{"compound": "Hg1 Mg3 S2 Se2", "space_group": "Pmm2, No. 25", "method": "PBEsol", "unit cell volume [Å³]": 199.7, "number of atoms in the cell": 8}
{"compound": "silver fluoride AgF2", "space_group": "P4_2/mnm, No. 136", "method": "r2SCAN", "cell volume V [Å³]": 87.30, "number of atoms in the cell": 6, "volume per atom [Å³]": 14.55}
{"compound": "Nb2 S4 Se2 Ti1", "space_group": "R3m, No. 160", "method": "r2SCAN+rVV10", "conventional cell volume (hexagonal axes) [Å³]": 556.7, "number of atoms in the cell": 27}
{"compound": "C1 O2", "space_group": "P4_2/mnm, No. 136", "method": "optPBE-vdW", "unit-cell volume [Å³]": 87.67, "number of formula units Z": 2}
{"compound": "intermetallic Fe7Sn8", "space_group": "P2/m, No. 10", "method": "r2SCAN", "unit-cell volume (Z = 1) [Å³]": 276.4}
{"compound": "aluminum phosphide AlP", "space_group": "Pbam, No. 55", "method": "r2SCAN", "cell volume V (16 atoms) [Å³]": 335.2}
{"compound": "cesium rubidium lithium antimonide CsRbLiSb", "space_group": "P2_1/m, No. 11", "method": "r2SCAN", "unit-cell volume [Å³]": 331.3, "number of atoms in the cell": 8}
{"compound": "Se1 Si1 Th1", "space_group": "I4/mmm, No. 139", "method": "r2SCAN+rVV10", "cell volume V (Z = 4) [Å³]": 281.3, "volume per atom [Å³]": 23.44}
{"compound": "lanthanum cobalt germanide LaCoGe", "space_group": "P4/nmm, No. 129", "method": "r2SCAN", "conventional cell volume [Å³]": 127.0, "number of atoms in the cell": 6}
{"compound": "tin zinc oxide Sn3ZnO4", "space_group": "P-1, No. 2", "method": "MACE-MPA-0 (machine-learned potential)", "remark": "doubtful: it relaxed to a cell whose proportions differ from the given one's by over 8%", "cell volume (Z = 2) [Å³]": 319.1}
{"compound": "lead tin selenide Pb2SnSe4", "space_group": "Ama2, No. 40", "method": "MACE-MPA-0 (machine-learned potential)", "unit cell volume (Z = 4) [Å³]": 869.7, "volume per atom [Å³]": 31.06}
{"compound": "vanadium chromium germanide V6CrGe", "space_group": "Pm-3, No. 200", "method": "r2SCAN", "unit cell volume [Å³]": 105.4, "number of formula units Z": 1}
{"compound": "intermetallic Nb2WCo4Ag", "space_group": "Pmmm, No. 47", "method": "PBEsol", "volume of the unit cell [Å³]": 105.5, "number of atoms in the cell": 8}
{"compound": "intermetallic MgAgIn3Bi4", "space_group": "P-43m, No. 215", "method": "r2SCAN+rVV10", "volume of the unit cell [Å³]": 304.6, "number of formula units Z": 1}
{"compound": "intermetallic PdRh3", "space_group": "Pm-3m, No. 221", "method": "PET-OMAD-S (machine-learned potential)", "volume of the conventional unit cell (Z = 1) [Å³]": 54.93, "volume per atom [Å³]": 13.73}
{"compound": "indium nitride InN", "space_group": "F-43m, No. 216", "method": "PBE", "cell volume (8 atoms) [Å³]": 130.7}